DFT results

compound	space group	functional	result
ordered In0.5Ga0.5As	Pmm2, #25	PET-OMat-S (machine-learned potential)	unit cell volume 86.73 Å³; number of atoms in the cell 4; volume per atom 21.68 Å³
Hg3 K1 Rh1	Pm-3m, #221	PBE	unit cell volume (5 atoms) 150.8 Å³
Pb1 Sr5 Te6	P-31m, #162	HSE06	volume of the conventional unit cell (12 atoms) 451.1 Å³
Al1 Cu1 Ti2	Amm2, #38	PBEsol	cell volume (8 atoms) 121.5 Å³; volume per atom 15.18 Å³